Compound & Space group & Theory & Formation energy from the elements [eV/atom] \\
\hline
LiMnAlF6 & P-31c & r2SCAN+U & -3.45 \\